ordered Hf0.5Zr0.5Mo2 (space group F-43m, No. 216)
functional: PBEsol
volume of the unit cell (24 atoms): 424.2 Å³